Calculated properties

r2SCAN's bands fitted to HSE06's (with spin-orbit coupling) predicts that KAg₃Sn₄Ge₃Si₃As₁₂ [R3] (temperature: 300, bands: hse06, doping: 19) has a band gap of the bands used, in HSE06 with spin-orbit coupling, negative for an overlap of 0.50 eV.